Q: What does HSE06 give for the inner-shell 2p3/2 electrons of Sc atoms in O3ScY (space group No. 73)?
A: The BE relative to the VBM is 397.98 eV.

Task: estimate the r2SCANh result for Al7In24N32Y (space group No. 1).
Answer: theoretical bandgap 1.43 eV

Q: What does PET-OMAD-S (machine-learned potential) give for Ag2Ti (space group No. 191) (remark: without LO-TO splitting)?
A: The highest-frequency Γ mode without LO–TO splitting is 199 cm⁻¹.

Q: What does PBEsol give for Pd7V (space group No. 225)?
A: The net magnetization is 0.15 μB per atom.